{"formula": "Sn2Ni9Sb", "sg": "P4/mmm, No. 123", "xc": "DFT-r2SCAN", "enthalpy of formation [eV/atom]": -0.12}
{"formula": "K3LiPu2O9", "sg": "P-3m1", "xc": "r2SCAN+U", "hull distance [meV per atom]": 77, "ρ [g/cm^3]": 5.78}